Simulation summary

compound	symmetry	case	functional	calculated band gap [eV]
rubidium gallium bromide Rb4GaBr5	I4	same cell size and shape as K4GaBr5	r²SCAN0	5.2